Simulation summary

| Crystal | Symmetry | Case | Functional | Remark | Result |
|---|---|---|---|---|---|
| calcium gallium sulfide | Fddd | sulfur vacancy, 32h site at (0.0, 0.25, 0.67) | r2SCAN with HSE06 band edges | further charges may be stable | transition level above valence band (+2/0) 1.67 eV; transition level below conduction band (+2/0) 2.28 eV; transition level above valence band (0/-1) 3.03 eV; transition level below conduction band (0/-1) 0.92 eV; transition level above valence band (-1/-2) 3.24 eV; transition level below conduction band (-1/-2) 0.71 eV |
| ZrRhSb | F-43m | antimony vacancy | r2SCAN with HSE06 band edges | - | transition level above valence band (-2/-3) 1.31 eV; transition level below conduction band (-2/-3) 0.23 eV |
| o'-P2O5 | Pnma | interstitial Cu | r2SCAN+rVV10 with HSE06 band edges | further charges may be stable | transition level above valence band (+2/+1) 1.89 eV; transition level below conduction band (+2/+1) 5.54 eV; transition level above valence band (+1/-1) 4.93 eV; transition level below conduction band (+1/-1) 2.51 eV |
| Ti3GeO8 | C222 | germanium vacancy | HSE06 | further charges may be stable | transition level above valence band (+1/0) 1.20 eV; transition level below conduction band (+1/0) 2.76 eV; transition level above valence band (0/-4) 1.81 eV; transition level below conduction band (0/-4) 2.16 eV |
| ordered Hf0.5Zr0.5O2 | Pc | defect pair of hafnium-site titanium and hafnium-site gallium, ordered alloy | PBE0 | the host may rearrange around Ga_Hf–Ti_Hf(+1); the host may rearrange around Ga_Hf–Ti_Hf(+2) | transition level above valence band (+2/+1) 0.78 eV |
| tetragonal strontium molybdate(VI) | - | hydrogen interstitial | DD-RSH-CAM | - | transition level above valence band (+1/0) 4.72 eV; transition level below conduction band (+1/0) 2.30 eV; transition level above valence band (0/-1) 6.51 eV; transition level below conduction band (0/-1) 0.51 eV |
| monoclinic aluminum orthoniobate | - | oxygen vacancy, 4i Wyckoff site with reduced coordinates (0.14, 0, 0.03) | HSE06 | further charges may be stable | transition level above valence band (+2/+1) 3.99 eV; transition level below conduction band (+2/+1) 1.13 eV; transition level above valence band (+1/0) 4.22 eV; transition level below conduction band (+1/0) 0.89 eV; transition level above valence band (0/-1) 4.69 eV; transition level below conduction band (0/-1) 0.42 eV |
| sapphire (aluminum(III) oxide) | - | defect pair of aluminum-site calcium and aluminum-site carbon | PBE0 | the host may rearrange around C_Al–Ca_Al(+2) | transition level above valence band (+3/+2) 0.50 eV; transition level above valence band (+2/+1) 1.04 eV |
| O0.6La0.4 glass | - | lanthanum-site cobalt, site-to-site average | r2SCAN | the same calculation in HSE06 failed its lab check; a learned potential made the glass | transition level above valence band (+1/0) 0.49 eV; transition level above valence band (0/-1) 1.49 eV; transition level above valence band (-1/-2) 2.70 eV |
| CuBeGaSe3 | Cm | selenium-site fluorine, Wyck. 2a, frac. coords. 0.49 0 0.73 | r2SCAN with HSE06 band edges | further charges may be stable | transition level above valence band (+1/-1) 0.72 eV; transition level below conduction band (+1/-1) 1.07 eV |
| m-hafnium(IV) oxide | - | defect pair of hafnium-site titanium and hafnium-site silicon | HSE06 | some electrons of Si_Hf–Ti_Hf(-3) may be the host's own | transition level above valence band (-2/-3) 5.26 eV; transition level below conduction band (-2/-3) 0.43 eV |
| quartz (silicon(IV) oxide) | P3221 | defect pair of silicon-site phosphorus and oxygen-site carbon | r2SCAN | - | transition level above valence band (+1/0) 2.37 eV |
| rock-salt scandium(III) nitride | - | scandium-site magnesium | r2SCAN with HSE06 band edges | - | transition level above valence band (0/-1) 0.00 eV; transition level below conduction band (0/-1) 0.92 eV |
| zinc orthosilicate-III | Pnma | oxygen vacancy, Wyckoff position 4c at (0.39, 0.25, 0.86) | DD-RSH-CAM | further charges may be stable | transition level above valence band (+2/0) 3.98 eV; transition level below conduction band (+2/0) 3.07 eV |
| Mg2GeS4 | Pnma | sulfur-site nitrogen, Wyckoff position 4c at (0.41, 0.25, 0.28) | r2SCAN with HSE06 band edges | - | transition level above valence band (0/-1) 0.86 eV; transition level below conduction band (0/-1) 2.63 eV |
| CdIn2GeAs4 | I-42m | indium vacancy | r2SCAN+rVV10 with HSE06 band edges | further charges may be stable | transition level above valence band (+1/0) 0.46 eV; transition level below conduction band (+1/0) 0.00 eV |
| antiperovskite Ca3SnO | Pm-3m | interstitial Sn | DD-RSH-CAM | - | transition level above valence band (0/-1) 0.06 eV; transition level below conduction band (0/-1) 0.14 eV |
| marcasite-type RuTe2 | Pnnm | O on Te's site | r2SCAN with HSE06 band edges | further charges may be stable | transition level above valence band (0/-2) 0.97 eV; transition level below conduction band (0/-2) 0.11 eV |
| CaIn2S4 | Cccm | S vacancy, site 8k at 0.25 0.25 0.18 | r2SCAN with HSE06 band edges | further charges may be stable | transition level above valence band (+2/0) 1.31 eV; transition level below conduction band (+2/0) 1.80 eV; transition level above valence band (0/-2) 2.47 eV; transition level below conduction band (0/-2) 0.64 eV |
| α-quartz GeO2 | P3121 | Si on Ge's site next to Y on Ge's site | HSE06 | Si_Ge–Y_Ge can rearrange into a lower defect; the host may rearrange around Si_Ge–Y_Ge(+1); the host may rearrange around Si_Ge–Y_Ge(+2) | transition level above valence band (+2/+1) 0.49 eV; transition level below conduction band (+2/+1) 4.98 eV |
| ordered Cd0.5Zn0.5O | Pna21 | cadmium-site lithium | HSE06 | further charges may be stable | transition level above valence band (+1/-1) 0.21 eV; transition level below conduction band (+1/-1) 1.39 eV |
| BaYCuSe3 | Cmcm | F on Se's site, site 8f at 0 0.36 0.56 | HSE06 | - | transition level above valence band (+1/0) 1.74 eV; transition level below conduction band (+1/0) 0.04 eV |
| Be2Sn2As3P | C2 | Be vacancy | r2SCAN with HSE06 band edges | further charges may be stable | transition level above valence band (+2/+1) 0.34 eV; transition level below conduction band (+2/+1) 1.02 eV; transition level above valence band (+1/0) 0.43 eV; transition level below conduction band (+1/0) 0.93 eV; transition level above valence band (0/-2) 0.44 eV; transition level below conduction band (0/-2) 0.92 eV |
| normal spinel dimagnesium titanate | - | hydrogen interstitial | DD-RSH-CAM | - | transition level above valence band (+1/0) 5.18 eV; transition level below conduction band (+1/0) 3.13 eV; transition level above valence band (0/-1) 5.94 eV; transition level below conduction band (0/-1) 2.36 eV |
| O0.4545Hf0.1818Si0.1818N0.1818 glass | - | hafnium-site yttrium, site-to-site average | r2SCAN | the same calculation in HSE06 failed its lab check in oxides; a learned potential made the glass | transition level above valence band (0/-1) 0.27 eV |
| ordered Mg0.75Hg0.25Se | P-43m | magnesium-site lithium | r2SCAN+rVV10 with HSE06 band edges | - | transition level above valence band (0/-1) 0.64 eV; transition level below conduction band (0/-1) 1.69 eV |
| LiNbO3-type MgTiO3 | R3c | O vacancy | HSE06 | further charges may be stable | transition level above valence band (+2/+1) 3.75 eV; transition level below conduction band (+2/+1) 1.36 eV; transition level above valence band (+1/0) 4.27 eV; transition level below conduction band (+1/0) 0.84 eV |
| O0.6667Zr0.3333 glass | - | zirconium-site selenium, site-to-site average | HSE06 | this method failed its lab check; a learned potential made the glass | transition level above valence band (+2/0) 1.53 eV; transition level below conduction band (+2/0) 3.68 eV |
| AgZn2AlTe4 | I-42m | zinc-site lithium | HSE06 | - | transition level above valence band (0/-1) 0.05 eV; transition level below conduction band (0/-1) 2.03 eV |
| B2AsP | P-4m2 | phosphorus vacancy | DD-RSH-CAM | - | transition level above valence band (0/-1) 0.67 eV; transition level below conduction band (0/-1) 1.12 eV; transition level above valence band (-1/-2) 1.20 eV; transition level below conduction band (-1/-2) 0.59 eV |
| cuspidine (Ca4Si2O7F2) | - | fluorine-site sulfur, 4e (0.43, 0.51, 0.6) | HSE06 | further charges may be stable | transition level above valence band (+3/+2) 0.41 eV; transition level below conduction band (+3/+2) 6.04 eV; transition level above valence band (+2/+1) 1.46 eV; transition level below conduction band (+2/+1) 4.99 eV; transition level above valence band (+1/-1) 2.27 eV; transition level below conduction band (+1/-1) 4.18 eV |
| WMoO6 | Amm2 | N on O's site, site 4e at 0.5 0.24 0.34 | HSE06 | further charges may be stable | transition level above valence band (+3/-1) 1.58 eV; transition level below conduction band (+3/-1) 1.15 eV |